Simulation summary

compound & symmetry & system & functional & remark & result \\
\hline
rhombohedral tricalcium silicate & #160 & carbon dopant on an oxygen site, 9b (0.12, 0.88, 0.46) & r²SCAN with HSE06 band edges & The perfect crystal gains by a distortion that a defect or a carrier set off in another calculation, so it is probably unstable at 0 K, and these numbers are for the undistorted form & number of unpaired electrons in the +3 charge state 1; number of unpaired electrons in the +2 charge state 0.00; number of unpaired electrons in the +1 charge state 1; number of unpaired electrons in the 0 charge state 0.00; number of unpaired electrons in the -1 charge state 1; number of unpaired electrons in the -2 charge state 0.00 \\
ScInSn2 & #123 & - & r²SCAN & - & volume-normalised absorption cross-section of a small spherical particle in water over 400–700 nm 12 μm²/μm³; volume-normalised absorption cross-section of a small spherical particle in water over 700–1350 nm 2.9 μm²/μm³ \\
LiNiZn3 & #63 & - & r²SCAN, for the best-conducting or the mean polarisation & - & E_pl of the lowest plasmon mode (best-conducting or average polarization) 13.17 eV \\
CuAg & #141 & - & r²SCAN+SOC & - & N(E) within ~0.2 eV of E_F 0.282 states/eV per atom; mean carrier speed at the Fermi energy 11.81 10⁵ m/s \\
YPu3O8 & #166 & - & r²SCAN+U & - & net spin moment μ_S from a spin-orbit calculation 10.57 μB per formula unit \\
CmCoH4 & #63 & - & r²SCAN & - & EFG tensor eigenvalue V_zz for Co 5.62 ×10²¹ V/m²; (V_xx − V_yy)/V_zz at the Co site 0.02; Co quadrupolar coupling constant C_Q (absolute value) 57.1 MHz; highest Co NQR frequency 12.2 MHz \\
PbSn2Te3 & #71 & (100) face, 11.2-Å-thick slab & LDA & doubtful & work function Φ 4.57 eV \\
Ag3In & #187 & - & GAM & - & N(E) within ~0.2 eV of E_F 0.288 states/eV per atom \\
Mo3BN5 & #147 & - & r²SCAN & - & atomic volume 11.5 Å³/atom \\
C8H8BF2LiN2O4 & #11 & - & r²SCAN+rVV10 & - & hole effective mass at 8° from [10−1] 14 m_e; hole effective mass at 9° from [101] 42 m_e \\
Y8Sn5Bi & #82 & neutral hydrogen interstitial, 28-atom cell, μ_i = μ_i(pure element) & SCAN & doubtful: it includes the strain energy of another functional's geometry & ΔE_f -0.40 eV \\
TiO2(110) (P42/mnm)/half-Heusler YPtSb(110) heterointerface & - & - & r²SCAN+rVV10 with HSE06 band edges & - & VBM of TiO2 relative to YPtSb -3.09 eV; CBM of TiO2 relative to YPtSb -0.360 eV \\
Pd8Zn2Se & #123 & - & r²SCAN & - & formation energy -0.33 eV per atom \\
Ni2InP & #59 & - & r²SCAN & - & In quadrupolar coupling constant C_Q (absolute value) 50.6 MHz; highest In NQR frequency 8.10 MHz; EFG tensor eigenvalue V_zz for P 2.96 ×10²¹ V/m²; (V_xx − V_yy)/V_zz at the P site 0.10 \\
Ga4SiO8 & #12 & - & r²SCAN & - & κ_L along the highest-κ direction at room temperature (r2SCAN, BTE) 16.26 W/mK \\
chalcopyrite cadmium tin arsenide & #122 & - & r²SCAN+rVV10 with HSE06 band edges & - & p-type doping limit above the VBM -0.11 eV; depth of the n-type pinning level below E_C -0.80 eV \\